- hexagonal cesium magnesium triiodide [P6$_3$/mmc, #194]: r²SCAN+rVV10 crystallographic density D$_x$ 4.45 g/cm^3, formation energy ΔE$_{cp}$ relative to the most competing phases -16 meV/atom, cohesive energy of the solid 2.85 eV atom⁻¹
- tetragonal PdNb$_5$ [P4/mmm, #123]: DFT-r2SCAN crystallographic density D$_x$ 9.008 g/cm^3, mean nearest-neighbour distance 2.821 angstrom, a-axis length 3.311 angstrom, c 9.600 angstrom, average Nb-site bond length (14 nearest neighbors) 3.025 angstrom
- orthorhombic InMg$_3$Sr [Pnma, #62]: DFT-r2SCAN crystallographic density D$_x$ 3.19 g/cm^3, formation energy ΔE$_{cp}$ relative to the most competing phases 67 meV/atom, cohesive energy of the solid 2.06 eV atom⁻¹, density of states at the Fermi energy 0.58 per eV per atom
- tetragonal Zn$_2$Rh$_4$VHf [P4/mmm, #123]: DFT-r2SCAN crystallographic density D$_x$ 11.2 g/cm^3
- melt-quenched amorphous Sn$_{0.8}$Ge$_{0.2}$O$_2$: r²SCAN+rVV10 (remark: a learned potential made the glass) mass density ρ$_m$ 6.23 g/cm^3
- tetragonal BiLaOS$_2$ [P4/nmm, #129]: rev-vdW-DF2 crystallographic density D$_x$ 6.23 g/cm^3, formation energy ΔE$_{cp}$ relative to the most competing phases 2 meV/atom
- monoclinic GaTi$_2$GeC [P2$_1$/m, #11]: DFT-r2SCAN crystallographic density D$_x$ 5.67 g/cm^3, formation energy ΔE$_{cp}$ relative to the most competing phases 49 meV/atom, cohesive energy of the solid 5.42 eV atom⁻¹, density of states at the Fermi energy 0.38 per eV per atom
- melt-quenched amorphous silicon oxynitride (N/(N+O) = 0.25): r²SCAN+rVV10 (remark: a learned potential made the glass; the cells have voids) mass density ρ$_m$ 2.40 g/cm^3
- melt-quenched amorphous lanthanum hafnium oxynitride (Hf/(La+Hf) = 0.46, N/(N+O) = 0.33): r²SCAN+rVV10 (remark: a learned potential made the glass) mass density ρ$_m$ 7.57 g/cm^3
- melt-quenched amorphous Si$_3$N$_4$–AlN (38.7 mol% Si$_3$N$_4$, 61.3 mol% AlN): r²SCAN+rVV10 (remark: a learned potential made the glass) mass density ρ$_m$ 3.07 g/cm^3
- melt-quenched amorphous Hf$_{0.9}$Al$_{0.1}$O$_{1.95}$: r²SCAN+rVV10 (remark: a learned potential made the glass) dens. 8.974 g/cm^3, Young's modulus (Y) 148.580 GPa, average cation coordination 6.261, average nearest-neighbor bond length 2.085 angstrom, formation energy relative to the pure elements -3.683 eV atom⁻¹
- triclinic Co$_3$O$_5$Te [P$\bar{1}$, #2]: r²SCAN+U+rVV10 crystallographic density D$_x$ 6.06 g/cm^3, formation energy ΔE$_{cp}$ relative to the most competing phases 69 meV/atom